First-principles data

Crystal; Space group; Case; Functional; Defect's acceptor level by DD-RSH-CAM, above the valence-band top [eV]; Defect's deepest level by DD-RSH-CAM, from the nearer band edge [eV]; Interstitial hydrogen's donor level below the conduction-band bottom, by DD-RSH-CAM [eV]; Formation energy of interstitial H⁺ at the valence-band top, from H2 gas, by DD-RSH-CAM [eV]
monoclinic MgCaSrSi2O7; P2_1; point defect H_{i}; the study of a defect in DD-RSH-CAM (with r2SCAN+rVV10's lattice and size correction); 6.10; 2.64; 2.64; -4.09